DFT results

Ti2S [P63/mmc] / GFN1-xTB (tight binding) / unit-cell volume 100.5 Å³ / number of formula units Z 2